| Formula | Space group | Method | Remark | Pugh's ratio B/G | Longitudinal sound velocity [km/s] | S-wave velocity V_S [km/s] | Debye velocity [km/s] | Debye temp. [K] | Amorphous limit of the lattice thermal conductivity [W/mK] |
|---|---|---|---|---|---|---|---|---|---|
| ZnMnAl₄Se₈ | P-4, No. 81 | r²SCAN+rVV10 | - | 1.79 | 4.29 | 2.42 | 2.70 | 278 | 0.61 |
| Cd₆SnO₈ | Fm-3m, No. 225 | r2SCAN meta-GGA | - | 2.61 | 5.17 | 2.60 | 2.92 | 363 | 1.0 |
| SrAgGa₆ | P4/mmm, No. 123 | r2SCAN meta-GGA | metallic, and in good metals electrons carry most of the heat | 2.74 | 3.82 | 1.89 | 2.13 | 232 | 0.57 |
| BiAl2Te4 | P4/nnc | r²SCAN+rVV10 | - | 1.26 | 2.85 | 1.77 | 1.95 | 181 | 0.34 |
| CuHg₂AlS₄ | I-4, No. 82 | r2SCAN meta-GGA | - | 2.98 | 4.18 | 2.01 | 2.26 | 241 | 0.58 |
| Sr2YBiO6 | P21/c | r2SCAN meta-GGA | - | 1.90 | 5.90 | 3.28 | 3.65 | 443 | 1.1 |
| La₂PdIn | P4/mmm, No. 123 | r2SCAN meta-GGA | metallic, and in good metals electrons carry most of the heat | 3.47 | 3.30 | 1.51 | 1.70 | 167 | 0.38 |
| Ti₂TaPt | Ama2, No. 40 | r2SCAN meta-GGA | metallic, and in good metals electrons carry most of the heat | 2.03 | 5.16 | 2.81 | 3.14 | 369 | 0.93 |
| barium platinate | C2/m, No. 12 | r2SCAN meta-GGA | - | 2.70 | 3.91 | 1.95 | 2.18 | 261 | 0.70 |
| YNb₂Mn₉ | C2/m, No. 12 | r2SCAN meta-GGA | metallic, and in good metals electrons carry most of the heat | 1.08 | 5.22 | 3.36 | 3.69 | 438 | 1.1 |
| Sm₂Ru₃Sn₅ | I-43m, No. 217 | r2SCAN meta-GGA | metallic, and in good metals electrons carry most of the heat | 2.90 | 4.28 | 2.08 | 2.34 | 251 | 0.61 |
| Mn₃Ru₄Al | Pmmm, No. 47 | r2SCAN meta-GGA | metallic, and in good metals electrons carry most of the heat | 1.88 | 6.24 | 3.48 | 3.87 | 486 | 1.3 |
| RbSb | P21/c | r²SCAN+rVV10 | - | 2.48 | 2.46 | 1.26 | 1.41 | 122 | 0.23 |
| Ca2Cu3Ga6 | P-62m | r2SCAN meta-GGA | metallic, and in good metals electrons carry most of the heat | 2.02 | 4.62 | 2.52 | 2.81 | 319 | 0.78 |
| Co₂PdPt₉ | P4/mmm, No. 123 | r2SCAN meta-GGA | metallic, and in good metals electrons carry most of the heat | 2.71 | 4.43 | 2.21 | 2.47 | 301 | 0.82 |
| HfNiSi₃ | Cmmm, No. 65 | r2SCAN meta-GGA | metallic, and in good metals electrons carry most of the heat | 1.66 | 6.31 | 3.65 | 4.05 | 492 | 1.3 |